## Mg2VAlO5 in Cc, #9
PBE+U results
unit-cell volume (36 atoms): 391.0 Å³

## NaSbS2 (sodium antimony disulfide) in Fd-3m, #227
r2SCAN results
volume of the unit cell: 1453 Å³
number of formula units Z: 16

## Ti3WCo2 in P4/mmm, #123
PBEsol results
unit-cell volume (6 atoms): 81.94 Å³
volume per atom: 13.66 Å³

## AlCu in P4/mmm
PBE results
volume of the unit cell (2 atoms): 27.04 Å³

## TlMnRhSe3 in Cmcm, #63
r2SCAN results
unit cell volume (24 atoms): 548.9 Å³

## LiAgIn2S4 in I-4
HSE06 results
volume of the conventional unit cell (Z = 2): 381.4 Å³
volume per atom: 23.84 Å³

## Hg7Se3Te4 in R3m
r2SCAN results
cell volume (hexagonal axes): 1382 Å³
number of formula units Z: 3
volume per atom: 32.91 Å³

## CdHgAsF in R3m
PBE results
unit cell volume (hexagonal axes): 322.0 Å³
number of atoms in the cell: 12

## MgCd2WO6 in R3, #146
OFR2 results
cell volume (hexagonal axes): 347.3 Å³
number of formula units Z: 3

## Ba2Mg5Ag5 in Pmmm, #47
BEEF-vdW results
unit-cell volume: 311.2 Å³
number of atoms in the cell: 12

## HfZr3N4 in Cmmm, #65
r2SCAN results
volume of the unit cell: 190.9 Å³
number of formula units Z: 2
volume per atom: 11.93 Å³

## USn3 in P4/mmm
LDA results
cell volume V: 91.78 Å³
number of atoms in the cell: 4

## Fe2TcSi in I4/mmm
PBE results
unit-cell volume: 95.84 Å³
number of formula units Z: 2

## SrW6S8 in R-3
PBEsol results
cell volume V (hexagonal axes, Z = 3): 826.8 Å³

## InGa3Sb4 in Pmm2, #25
HSE06 results
unit cell volume: 243.1 Å³
number of formula units Z: 1

## Ta5NbN3 in Cm, #8
PBE results
cell volume V (18 atoms): 242.7 Å³

## Au2GeS3 in Cmc21
PBEsol results
cell volume (Z = 4): 575.2 Å³
volume per atom: 23.97 Å³

## CdNi2TeO6 in R3, #146
r²SCAN+U results
unit cell volume (hexagonal axes, 30 atoms): 339.3 Å³

## LiScO2 (lithium scandate) in P63/mmc, #194
PBE results
unit-cell volume: 101.5 Å³
number of atoms in the cell: 8

## V3WSi2C2 in P3m1, #156
MS-PBEl results
unit cell volume: 93.42 Å³
number of atoms in the cell: 8
volume per atom: 11.68 Å³

## LiAsF4 in C2
r2SCAN results
volume of the unit cell (12 atoms): 186.8 Å³
volume per atom: 15.57 Å³

## 2H-PbI2 in P-3m1
SevenNet-l3i5+D3(BJ) (machine-learned potential) results
unit cell volume (Z = 1): 126.0 Å³
volume per atom: 41.99 Å³

## Co4PdPt5Ni2 in P1
SevenNet-l3i5 (machine-learned potential) results
unit cell volume: 161.9 Å³
number of formula units Z: 1
volume per atom: 13.50 Å³

## Heusler Rh2CuSn
r²SCANh results
conventional cell volume: 230.9 Å³
number of formula units Z: 4

## ZrSn2SiO8 in Cmm2
PET-OMAD-S (machine-learned potential) results
volume of the conventional unit cell (24 atoms): 267.5 Å³
volume per atom: 11.15 Å³

## AgZnGaSe3 in Cm, #8
HSE06 results
conventional cell volume (Z = 2): 294.0 Å³

## HfZrS2Te2 in P-3m1, #164
rVV10 results
volume of the conventional unit cell: 161.0 Å³
number of atoms in the cell: 6

## LuZrCl7 in C2/m, #12
PBE results
volume of the conventional unit cell (36 atoms): 1258 Å³

## perovskite strontium stannate in Pnma, #62
rigid-ion Morse (force field) results
unit-cell volume (20 atoms): 267.1 Å³

## Ga5P4Sb in Imm2, #44
HSE06 results
volume of the conventional unit cell: 437.7 Å³
number of atoms in the cell: 20

## TbNiIn in P-62m, #189
PBE results
unit cell volume: 184.7 Å³
number of atoms in the cell: 9
volume per atom: 20.52 Å³

## KAlH4 (potassium aluminum hydride) in P4/nbm, #125
HSE06 results
volume of the conventional unit cell: 188.8 Å³
number of atoms in the cell: 12
volume per atom: 15.73 Å³